Simulation summary

Ti2CrB6 (No. 191) by DFT (r2SCAN) => density 4.73 g/cm³, energy above competing phases 12 meV/atom, cohesive energy 6.40 eV/atom, states at Fermi level 0.18 per eV per atom
LiCrVF6 (No. 102) by DFT (r2SCAN) => density 3.73 g/cm³, energy above competing phases -8 meV/atom, cohesive energy 4.80 eV/atom
Al2GeO5 (No. 15) by DFT (r2SCAN) => density 4.76 g/cm³, cohesive energy 5.89 eV/atom
Mo2Ag5Zn13 (R-3m) by DFT (r2SCAN) => density 8.85 g/cm³, cohesive energy 2.25 eV/atom, states at Fermi level 0.263 per eV per atom
WAl3B8 (No. 191) by DFT (r2SCAN) => density 5.74 g/cm³, energy above competing phases 123 meV/atom, states at Fermi level 0.27 per eV per atom
Rb2LiGaF6 (No. 164) by DFT (r2SCAN) => density 4.00 g/cm³, energy above competing phases 30 meV/atom, cohesive energy 4.19 eV/atom
rock-salt LaAs by DFT-PBE => density 5.98 g/cm³, energy above competing phases -318 meV/atom, cohesive energy 5.17 eV/atom, states at Fermi level 0.06 per eV per atom [measured: cohesive energy = 1039 kJ/mol, or 5.384 eV per atom (heats of formation)]
Zn2H3(BF4) (No. 31) by r2SCAN+rVV10 => density 3.13 g/cm³, energy above competing phases 46 meV/atom, cohesive energy 3.59 eV/atom